DFT results

SmBr3 (space group Cmcm), at 600 K | r2SCAN+rVV10 | phonon frequency below which 50% of the heat is carried for a grain size of 100 nm: 44 cm-1 | phonon frequency below which 90% of the heat is carried for a grain size of 100 nm: 119 cm-1
As1 Li1 Mn1 (space group P4/nmm, #129), for T = 300 K | r2SCAN | phonon frequency below which 50% of the heat is carried for a grain size of 100 nm: 85 cm-1 | phonon frequency below which 90% of the heat is carried for a grain size of 100 nm: 227 cm-1
olivine cobalt(III) phosphate, for T = 300 K | r2SCAN+U | phonon frequency below which 50% of the heat is carried for a grain size of 100 nm: 92 cm-1 | phonon frequency below which 90% of the heat is carried for a grain size of 100 nm: 209 cm-1
Au2 Ba1 S4 Sn1 (space group I222, #23), for T = 300 K | r2SCAN+rVV10 | phonon frequency below which 50% of the heat is carried for a grain size of 100 nm: 33 cm-1 | phonon frequency below which 90% of the heat is carried for a grain size of 100 nm: 81 cm-1
As1 Ba1 S4 Tl1 (space group P2₁/m, #11), for T = 300 K | r2SCAN+rVV10 | phonon frequency below which 50% of the heat is carried for a grain size of 100 nm: 23 cm-1 | phonon frequency below which 90% of the heat is carried for a grain size of 100 nm: 222 cm-1
alpha-strontium cyanamide (space group Pnma, #62), for T = 300 K | r2SCAN | phonon frequency below which 50% of the heat is carried for a grain size of 100 nm: 79 cm-1 | phonon frequency below which 90% of the heat is carried for a grain size of 100 nm: 152 cm-1
Ca1 Mg6 Ni1 O8 (space group P4/mmm, #123), for T = 600 K | r2SCAN+U | phonon frequency below which 50% of the heat is carried for a grain size of 100 nm: 135 cm-1 | phonon frequency below which 90% of the heat is carried for a grain size of 100 nm: 371 cm-1
La2 Mn1 N3 (space group Immm, #71), for T = 300 K | r2SCAN | phonon frequency below which 50% of the heat is carried for a grain size of 100 nm: 114 cm-1 | phonon frequency below which 90% of the heat is carried for a grain size of 100 nm: 319 cm-1
Ga2AlCrO6 (space group R3), at 300 K | r2SCAN+U | phonon frequency below which 50% of the heat is carried for a grain size of 100 nm: 120 cm-1 | phonon frequency below which 90% of the heat is carried for a grain size of 100 nm: 290 cm-1
magnesium ferrite (MgFe₂O₄) (space group Cmcm, #63), for T = 300 K | r2SCAN+U | phonon frequency below which 50% of the heat is carried for a grain size of 100 nm: 112 cm-1 | phonon frequency below which 90% of the heat is carried for a grain size of 100 nm: 325 cm-1
Er(SeO3)F (space group P21/c), at 600 K | r2SCAN | phonon frequency below which 50% of the heat is carried for a grain size of 100 nm: 55 cm-1 | phonon frequency below which 90% of the heat is carried for a grain size of 100 nm: 324 cm-1
yttrium(III) selenide (Y₂Se₃) (space group Fddd, #70), for T = 600 K | r2SCAN+rVV10 | phonon frequency below which 50% of the heat is carried for a grain size of 100 nm: 44 cm-1 | phonon frequency below which 90% of the heat is carried for a grain size of 100 nm: 114 cm-1
low-temperature 2H-barium manganite, for T = 600 K | r2SCAN+U | phonon frequency below which 50% of the heat is carried for a grain size of 100 nm: 237 cm-1 | phonon frequency below which 90% of the heat is carried for a grain size of 100 nm: 444 cm-1
NiRhTaO6 (space group P42nm), at 600 K | r2SCAN+U | phonon frequency below which 50% of the heat is carried for a grain size of 100 nm: 81 cm-1 | phonon frequency below which 90% of the heat is carried for a grain size of 100 nm: 253 cm-1
gadolinium pyrosilicate (Gd₂Si₂O₇) (space group P2₁/c, #14), for T = 300 K | r2SCAN | phonon frequency below which 50% of the heat is carried for a grain size of 100 nm: 62 cm-1 | phonon frequency below which 90% of the heat is carried for a grain size of 100 nm: 229 cm-1
Ba1 Mg3 O14 P4 (space group P2₁/c, #14), for T = 300 K | r2SCAN | phonon frequency below which 50% of the heat is carried for a grain size of 100 nm: 65 cm-1 | phonon frequency below which 90% of the heat is carried for a grain size of 100 nm: 240 cm-1
Ca3 O6 Se1 (space group R3̄, #148), for T = 300 K | r2SCAN | phonon frequency below which 50% of the heat is carried for a grain size of 100 nm: 92 cm-1 | phonon frequency below which 90% of the heat is carried for a grain size of 100 nm: 186 cm-1
Ir1 Sb1 Te1 (space group P2₁3, #198), for T = 300 K | r2SCAN | phonon frequency below which 50% of the heat is carried for a grain size of 100 nm: 84 cm-1 | phonon frequency below which 90% of the heat is carried for a grain size of 100 nm: 135 cm-1
Sr6HoSc(BO3)6 (space group R-3), at 600 K | r2SCAN | phonon frequency below which 50% of the heat is carried for a grain size of 100 nm: 52 cm-1 | phonon frequency below which 90% of the heat is carried for a grain size of 100 nm: 256 cm-1
Co1 O4 V1 (space group C2/m, #12), for T = 600 K | r2SCAN+U | phonon frequency below which 50% of the heat is carried for a grain size of 100 nm: 135 cm-1 | phonon frequency below which 90% of the heat is carried for a grain size of 100 nm: 381 cm-1
O6 Ru1 Y2 (space group P2₁/c, #14), for T = 300 K | r2SCAN | phonon frequency below which 50% of the heat is carried for a grain size of 100 nm: 60 cm-1 | phonon frequency below which 90% of the heat is carried for a grain size of 100 nm: 209 cm-1
Sr3As4 (space group Fdd2), at 600 K | r2SCAN+rVV10 | phonon frequency below which 50% of the heat is carried for a grain size of 100 nm: 42 cm-1 | phonon frequency below which 90% of the heat is carried for a grain size of 100 nm: 92 cm-1
Ca1 Mg1 Se4 Sr2 (space group P2/m, #10), for T = 600 K | r2SCAN+rVV10 | phonon frequency below which 50% of the heat is carried for a grain size of 100 nm: 62 cm-1 | phonon frequency below which 90% of the heat is carried for a grain size of 100 nm: 139 cm-1
magnesium orthotellurate (Mg₃TeO₆) (space group R3, #146), for T = 600 K | r2SCAN | phonon frequency below which 50% of the heat is carried for a grain size of 100 nm: 104 cm-1 | phonon frequency below which 90% of the heat is carried for a grain size of 100 nm: 274 cm-1
As1 Rh1 Te1 (space group P2₁3, #198), for T = 600 K | r2SCAN | phonon frequency below which 50% of the heat is carried for a grain size of 100 nm: 84 cm-1 | phonon frequency below which 90% of the heat is carried for a grain size of 100 nm: 170 cm-1
Ba2 Co1 Ge2 O7 (space group P4̄2₁m, #113), for T = 600 K | r2SCAN+U | phonon frequency below which 50% of the heat is carried for a grain size of 100 nm: 44 cm-1 | phonon frequency below which 90% of the heat is carried for a grain size of 100 nm: 363 cm-1
Cu1 Hf1 In1 S4 (space group Imma, #74), for T = 300 K | r2SCAN | phonon frequency below which 50% of the heat is carried for a grain size of 100 nm: 44 cm-1 | phonon frequency below which 90% of the heat is carried for a grain size of 100 nm: 139 cm-1
O5 Re1 Sm2 (space group P4/n, #85), for T = 300 K | r2SCAN | phonon frequency below which 50% of the heat is carried for a grain size of 100 nm: 58 cm-1 | phonon frequency below which 90% of the heat is carried for a grain size of 100 nm: 348 cm-1
Ga2 I8 Mg1 (space group C2/m, #12), for T = 300 K | r2SCAN+rVV10 | phonon frequency below which 50% of the heat is carried for a grain size of 100 nm: 24 cm-1 | phonon frequency below which 90% of the heat is carried for a grain size of 100 nm: 66 cm-1
Sr3CuIrO6 (space group C2/c), at 600 K | r2SCAN | phonon frequency below which 50% of the heat is carried for a grain size of 100 nm: 67 cm-1 | phonon frequency below which 90% of the heat is carried for a grain size of 100 nm: 182 cm-1
Al1 Ga1 Se6 Zn3 (space group R3, #146), for T = 300 K | r2SCAN | phonon frequency below which 50% of the heat is carried for a grain size of 100 nm: 46 cm-1 | phonon frequency below which 90% of the heat is carried for a grain size of 100 nm: 83 cm-1
Al1 Ga1 S3 (space group Cc, #9), for T = 300 K | r2SCAN | phonon frequency below which 50% of the heat is carried for a grain size of 100 nm: 65 cm-1 | phonon frequency below which 90% of the heat is carried for a grain size of 100 nm: 139 cm-1